Task: estimate the PBEsol result for trigonal CuInSSe in No. 156.
Answer: volume of the conventional unit cell 90.37 Å³ and number of atoms in the cell 4

Q: What does LDA give for tetragonal MgZnO2 in No. 115?
A: The unit cell volume is 45.80 Å³ and the number of formula units Z is 1.

Task: estimate the PET-OMat-S (machine-learned potential) result for tetragonal ZrNb2N in No. 129.
Answer: volume of the unit cell (Z = 2) 124.6 Å³ and volume per atom 15.57 Å³

Q: What does MACE-MPA-0 (machine-learned potential) give for tetragonal TiMoN in No. 109?
A: The unit cell volume is 145.9 Å³ and the number of formula units Z is 4.

Q: What does r²SCAN give for rhombohedral Ni6O7 in No. 148?
A: The cell volume V (hexagonal axes) is 365.0 Å³, the number of atoms in the cell is 39 and the volume per atom is 9.360 Å³.

Task: estimate the r²SCAN result for orthorhombic CaY2O4 in No. 62.
Answer: unit cell volume (Z = 4) 386.4 Å³

Task: estimate the HSE06 result for Cs4TlPb2BiF12 in P21/m.
Answer: volume of the conventional unit cell 953.2 Å³ and number of formula units Z 2

Task: estimate the r2SCAN+rVV10 result for triclinic Pm6CoCl10 in No. 2.
Answer: conventional cell volume 487.9 Å³, number of atoms in the cell 17 and volume per atom 28.70 Å³

Task: estimate the PBEsol result for monoclinic Pd4Si3Ge in No. 6.
Answer: unit cell volume (8 atoms) 118.8 Å³

Q: What does r²SCAN give for orthorhombic V6Cr5Ni in No. 71?
A: The volume of the conventional unit cell is 301.9 Å³ and the number of atoms in the cell is 24.

Task: estimate the LDA+U result for LuHBr2 in P63/mmc.
Answer: unit cell volume 157.1 Å³ and number of atoms in the cell 8

Q: What does RPBE give for tetragonal Pb2BiTaO6 in No. 123?
A: The cell volume V (Z = 1) is 164.1 Å³.

Q: What does r2SCAN0 give for tetragonal BaMgO2 in No. 129?
A: The conventional cell volume (Z = 2) is 118.5 Å³.

Q: What does r²SCAN give for rhombohedral ZnNbF6 in No. 148?
A: The volume of the unit cell (hexagonal axes, Z = 3) is 321.6 Å³.

Q: What does PET-OMAD-S (machine-learned potential) give for ZrSF2 in P4/mmm?
A: The unit-cell volume is 84.04 Å³ and the number of atoms in the cell is 4.

Task: estimate the LDA result for L12 Pt3Mn in Pm-3m.
Answer: unit cell volume 56.69 Å³, number of formula units Z 1 and volume per atom 14.17 Å³

Q: What does PET-OMat-S (machine-learned potential) give for CsI3 in R-3m?
A: The cell volume V (hexagonal axes, 12 atoms) is 627.6 Å³.

Q: What does MACE-MPA-0 (machine-learned potential) give for monoclinic ScZrFeGe2 in No. 12?
A: The volume of the unit cell is 342.3 Å³ and the number of atoms in the cell is 20.

Task: estimate the PBEsol result for orthorhombic Ta2ZrN3 in No. 46.
Answer: unit cell volume (24 atoms) 282.4 Å³

Q: What does LDA give for BaSrZr2O6 in P4/mmm?
A: The cell volume V is 140.1 Å³ and the number of formula units Z is 1.

Q: What does SevenNet-l3i5 (machine-learned potential) give for rhombohedral KO3I?
A: The unit cell volume (hexagonal axes) is 279.7 Å³ and the number of formula units Z is 3.

Task: estimate the optB88-vdW result for AlB2-type molybdenum diboride.
Answer: cell volume V 26.82 Å³, number of formula units Z 1 and volume per atom 8.941 Å³

Q: What does LDA give for rhombohedral In2Ga5P3As4 in No. 160?
A: The cell volume (hexagonal axes, 42 atoms) is 944.6 Å³.

Task: estimate the rigid-ion Morse (force field) result for BaSrO2 in R-3m.
Answer: conventional cell volume (hexagonal axes) 225.6 Å³ and number of atoms in the cell 12

Task: estimate the HSE06 result for As4N6O in Pnnm.
Answer: unit cell volume (22 atoms) 350.8 Å³

Task: estimate the PBEsol result for tetragonal ScGeTaO6 in No. 102.
Answer: cell volume V (Z = 2) 198.0 Å³ and volume per atom 11.00 Å³

Task: estimate the WC result for MnSnF6 in Fm-3m (remark: not the ground state).
Answer: unit cell volume (32 atoms) 538.9 Å³

Task: estimate the r²SCAN result for marcasite-type ruthenium diarsenide.
Answer: unit cell volume 101.3 Å³, number of atoms in the cell 6 and volume per atom 16.88 Å³

Task: estimate the MACE-MPA-0 (machine-learned potential) result for tetragonal Cu2MnGaSe4 in No. 82.
Answer: conventional cell volume (16 atoms) 364.5 Å³

Task: estimate the SOGGA11 result for Ti2IrNi3 in R-3m.
Answer: volume of the conventional unit cell (hexagonal axes, Z = 3) 250.5 Å³

Task: estimate the r²SCAN result for NiAs-type scandium monotelluride.
Answer: unit cell volume 102.7 Å³ and number of formula units Z 2

Task: estimate the LDA result for monoclinic SiGe5N8 in No. 6.
Answer: cell volume V 166.9 Å³ and number of formula units Z 1